Calculated properties

According to HSEsol, KGaGeSeS3 (space group P1) has a unit cell volume of 189.2 Å³ and a number of formula units Z of 1. According to PBE, Cu (copper) has a unit cell volume (4 atoms) of 48.35 Å³. At the GAM level, Sr3Ca3Sn2Si (space group #190) shows a unit cell volume (Z = 2) of 635.1 Å³. At the PBEsol level, A15 triniobium aluminide (space group #223) shows a unit cell volume of 136.1 Å³ and a number of atoms in the cell of 8. At the rVV10 level, MoO2Cl2 (molybdenum(VI) dichloride dioxide) (space group #9) shows a unit cell volume (Z = 4) of 420.1 Å³. According to r2SCAN, AgPd5Al (space group #1) has a unit cell volume (7 atoms) of 105.3 Å³. According to r2SCAN, CdSe (space group Fm-3m) has a unit cell volume of 183.2 Å³ and a number of formula units Z of 4. At the PBEsol level, CuAu-ordered AlGaAs2 (space group P-4m2) shows a unit cell volume of 91.25 Å³ and a number of atoms in the cell of 4.